Computed values

With PET-OMAD-S (machine-learned potential), we obtain for Nb2Si3C5 (R3m) a bulk modulus K of 199 GPa.
With r2SCAN+U, we obtain for FeCaF5 (C2/c) a bulk modulus K of 79 GPa.
Calculations on GaCu2Ca3 (P4/mmm) with HSE06 yield a bulk modulus K of 35 GPa.
Calculations on Os4ThNa2Si2P2 (P4/nmm) with r²SCAN yield a bulk modulus K of 108 GPa.
With HSE06, we obtain for AgYSi (P6_3/mmc) a bulk modulus K of 90 GPa.
With r2SCAN+U, we obtain for V9Fe10O30 (P1) a bulk modulus K of 188 GPa.
With r²SCAN, we obtain for Li2PtH6 (Fm-3m) a bulk modulus K of 33 GPa.
Calculations on WCsCl6 (C2/c) with r2SCAN+U+rVV10 yield a bulk modulus K of 15 GPa.
With r²SCAN, we obtain for Al7Li (P4/mmm) a bulk modulus K of 80 GPa.
Calculations on Fe4PtPdNi2 (Cmmm) with LDA yield a bulk modulus K of 236 GPa.
With GFN1-xTB (tight binding), we obtain for SnPb3SeTe3 (P4/mmm) a bulk modulus K of 98 GPa.
With r²SCAN, we obtain for Os2TbSi2 (I4/mmm) a bulk modulus K of 177 GPa.